Pb2ClF5 (space group I4mm, no. 107) / evGW0@PBEsol / computed band gap 3.89 eV
Sc2CsF7 (space group Cmmm, no. 65) / r2SCAN / distance to the next valence band 0.11 eV
β-FeSe (space group P4/nmm) / r2SCAN+rVV10 / rms displacement at 298 K (Fe, c) 0.133 Å / rms displacement at 298 K (Fe, perpendicular to c) 0.100 Å / rms displacement at 298 K (Se, c) 0.112 Å / rms displacement at 298 K (Se, perpendicular to c) 0.112 Å
Be2PN3 (space group Cmc2_1, no. 36), aluminum substituting for beryllium, growth conditions giving the lowest defect formation energy / r2SCAN with HSE06 band edges / formation energy with Fermi level at valence band top (charge +1) -2.26 eV
InSr2NaI2Br4 (space group P1, no. 1), pressurized to 2 GPa / r2SCAN+D3(BJ) (remark: without LO-TO splitting) / highest zone-center phonon frequency 192 cm-1
Ir4Ca3Ge4 (space group I-43m, no. 217) / r2SCAN / states at the Fermi level per eV per atom of its element (Ca 3d) 0.40 / states at the Fermi level per eV per atom of its element (Ir 5d) 0.61 / states at the Fermi level per eV per atom of its element (Ge 4s) 0.064 / states at the Fermi level per eV per atom of its element (Ge 4p) 0.42
Sn2Ho2O7 pyrochlore / r2SCANh / density 8.19 g/cm³ / energy above competing phases -60 meV/atom
Ga3Co4Mn (space group R-3m, no. 166), biaxial ε∥ = -3.6%, (0001) plane / r2SCAN / lowest optical phonon at the zone centre (negative if imaginary) 155.1 cm⁻¹
Si(100)–Er3Si5 interface, with Ge segregated at the interface / r2SCAN / interface energy 0.90 J/m²
CsOsF6 (space group R-3m), +2.4% shear strain between [1-100] and [11-20] / r2SCAN / lowest optical phonon at the zone centre (negative if imaginary) -38.70 cm⁻¹
Rh4NiAu (space group P4/mmm) / AM05+SOC / density of states within about 0.2 eV of the Fermi level 1.690 states/eV per atom
BiAuZr6 (100) (space group Pm-3, no. 200), top layer Zr2Bi, then Zr / r2SCAN / work function 3.59 eV
Pt2Ba2Sb (space group C2/c, no. 15) / r2SCAN+rVV10 / mean Bader charge (Ba) 1.23 e / mean Bader charge (Pt) -1.03 e / mean Bader charge (Sb) -0.39 e
Ge(100)–YSn3 interface / r2SCAN with HSE06 band edges (remark: this method failed its lab check) / electron barrier 0.34 eV / hole barrier 0.31 eV
PuNiRa2O6 (space group Fm-3m, no. 225) / r2SCAN+U / computed band gap 0.68 eV
non-crystalline MgAlSiOx (Mg:Al:Si = 38:31:31) / r2SCAN+rVV10 (remark: a learned potential made the glass; this method failed its lab check; its conductivities tend to be low) / Allen-Feldman thermal conductivity at 300 K 1.18 W/(m K) / thermal diffusivity at 300 K 0.517 mm²/s
Ag2Sb2S5 (space group P-1, no. 2) / r2SCAN / shear modulus 11.7 GPa / Young's modulus 30.7 GPa / Poisson ratio 0.31 / density 4.64 g/cm³ / hydrostatic bulk modulus 20.6 GPa / universal anisotropy index 4.6
C17H14O6S (space group P-1, no. 2) / r2SCAN+rVV10 / energy above hull 247 meV/atom / cohesive energy 5.12 eV/atom / density 1.55 g/cm³
Al8Mg3Sr3 (001) (space group Immm, no. 71) / r2SCAN / surface energy 0.83 J/m2
LaVO4 (space group P21/c) / r2SCAN / hole self-trapping energy 0.47 eV / depth of the self-trapped hole's level 1.62 eV
Sr2La2O5 (space group Cmcm) / PBE0 / formation energy -3.16 eV/atom
HgMgK2F6 (space group Fm-3m, no. 225) / r2SCAN / volume 15.2 Å³/atom
Y6SbAs2P3 (space group C2/m, no. 12) / r2SCAN / states at the Fermi level per eV per atom of its element (Y 4d) 0.10 / states at the Fermi level per eV per atom of its element (Sb 5s) 0.00 / states at the Fermi level per eV per atom of its element (Sb 5p) 0.14 / states at the Fermi level per eV per atom of its element (As 4s) 0.00 / states at the Fermi level per eV per atom of its element (As 4p) 0.076 / states at the Fermi level per eV per atom of its element (P 3p) 0.063
AgLa3GeS7 (10-10) (space group P6_3, no. 173), top layer S, then S and La, from the bulk band edges / r2SCAN / surface electron affinity 3.62 eV